Calculated properties

[r2SCAN] YFe₃CoB (P6/mmm, No. 191): net moment per formula unit = 0.00 μB
[r2SCAN] LaYCo₄P₄ (P4/mmm, No. 123): magnetic moment = 3.24 μB per formula unit
[rev-vdW-DF2] Pb2BiAsF4 (P3m1): net magnetic moment per formula unit = 0.00 μB
[HSE03] CaPr₂S₃ (P-3m1, No. 164) (remark: another spin order may be lower): total magnetic moment per formula unit = 4.27 μB
[r2SCAN] ScCo₂Al (Pmma, No. 51): magnetic moment = 2.85 μB per formula unit
[r2SCAN] NbCo₂Ir (P4/mmm, No. 123): total spin moment = 1.62 μB per formula unit
[r2SCAN+U] CsKFe2VO5(PO4) (C2/m): total magnetic moment = 0.00 μB per formula unit
[LDA] Co5Rh (Pmm2) (remark: another spin order may be lower): net moment = 8.51 μB/formula unit
[r2SCAN] CeSc₂In₉(BO₃)₁₂ (P312, No. 149) (remark: the magnetic order is undecided): net magnetic moment = 1.00 μB/formula unit
[r2SCAN] CeNiSi (P6₃/mmc, No. 194): net magnetic moment = 0.00 μB/formula unit
[r2SCAN] BaCu₂O₃ (Fdd2, No. 43): net magnetic moment per formula unit = 0.00 μB
[r2SCAN] LaMnSi (P4/nmm, No. 129): net magnetic moment = 0.00 μB per formula unit
[PBEsol+SOC] MoCr₃Rh₄ (I4/mmm, No. 139) (remark: not the ground state): total magnetic moment = 0.58 μB/formula unit
[PBEsol] Sc3MgRu2 (P4/mmm): net moment = 0.00 μB/formula unit
[r2SCAN] Zr₆NiGa₂ (P-62m, No. 189): magnetic moment = 0.71 μB per formula unit
[r2SCAN] Sr₂ZrTi₂O₈ (C2, No. 5): total spin moment = 0.00 μB per formula unit
[r2SCAN+rVV10] HgRuF5 (C2/c): total spin moment = 0.00 μB/formula unit
[HSEsol] Mg₆Cd₆Sn₁₂P₂₃H (P1, No. 1): magnetic moment per formula unit = 0.00 μB
[LAK] CsTi3Bi5 (P6/mmm): magnetic moment = 0.00 μB/formula unit
[r2SCAN] NdRu2O5 (P2/c) (remark: 4f moments left out): magnetic moment = 0.00 μB/formula unit
[r2SCAN] Ag₃AuF₁₂ (P-1, No. 2): net moment per formula unit = 0.03 μB
[r2SCAN] Ca₂CoAlO₅ (C2, No. 5) (remark: the magnetic order is undecided): magnetic moment per formula unit = 2.00 μB
[r2SCAN] ZnNiAl₄O₈ (R3m, No. 160): net moment = 0.00 μB/formula unit
[r2SCAN+U] Na₂Ni(AsO₄)(CO₃) (P2₁/m, No. 11): total magnetic moment = 1.00 μB/formula unit